Computed values

| crystal | symmetry | functional | computed band gap volume deformation potential [eV] | computed slope of the minimum direct gap vs. ln(V/V_0) [eV] |
|---|---|---|---|---|
| Bi6TeO12 | R-3 | r²SCAN | 2.33 | 1.91 |